the Boltzmann equation for a metal (r2SCAN, scaled by Ziman's formula, with PBEsol's spin-orbit correction) run on ScHfRuRh (F4̄3m, No. 216), spin-orbit: if heavy finished: phonon-limited resistivity at 77 K by Ziman's formula in r2SCAN, with any correction for spin-orbit coupling = 1.24 μΩ cm
HSE06 hybrid DFT run on Ga₃Al₂Bi₅ (I4̄m2, No. 119) finished: volume = 32.1 Å³/atom
HSE06 hybrid DFT run on AuCu₅Sn₄ (P1, No. 1), neutral vacant Cu site (VCu) (next to 2 Au, 3 Cu and 5 Sn), 30-atom supercell finished: density of states within about 0.4 eV of the Fermi level = 0.280 states/eV per atom
r2SCAN+rVV10 run on NiAl(110)/B-ended MgB₂(101̄4) (aluminium diboride type) interface finished: work of separation = 2.19 J/m², work of adhesion (at most twice the metal's surface energy) = 2.19 J/m², contact angle = 84 degrees, spacing = 1.39 Å
r2SCAN+rVV10 run on Zn₃O₂Te (P1, No. 1), NSP calculation finished: formation energy = -1.23 eV/atom
r2SCAN meta-GGA run on ScRhZn₄ (F4̄3m, No. 216) finished: nearest neighbours (Zn–Zn) = 2.46 Å, nearest neighbours (Rh–Zn) = 2.90 Å, nearest neighbours (Sc–Zn) = 2.91 Å
r2SCAN+rVV10 run on Tl3Ba2NpTe6 (C2/m) finished: formation energy = -1.06 eV/atom
r2SCAN meta-GGA run on ScIr4B4 (P42/nmc) finished: interband ε2 (0.5 eV) = 33, interband ε2 (0.75 eV) = 33, interband ε2 (1 eV) = 23, interband ε2 (1.25 eV) = 20, interband ε2 (1.5 eV) = 21, interband ε2 (2 eV) = 21
PET-OMat-S (machine-learned potential) run on TiCr2AlC2 (P63/mmc) finished: lowest optical phonon at the zone centre (negative if imaginary) = 74.22 cm⁻¹
r2SCAN meta-GGA run on LaCu₂GaSn (P4/nmm, No. 129) finished: states at Fermi level with spin-orbit coupling = 0.39 per eV per atom
r2SCAN+U run on NaMoP2O7 (P21/c) (remark: without LO-TO splitting) finished: highest zone-center phonon frequency = 1257 cm-1
r2SCAN+rVV10 run on a-SnO₂-ZnO-GeO₂ (molar ratio 74:17:9) (remark: a learned potential made the glass) finished: mean Born charge (Ge) = 3.71 e, mean Born charge (O) = -2.04 e, mean Born charge (Sn) = 4.08 e, mean Born charge (Zn) = 2.25 e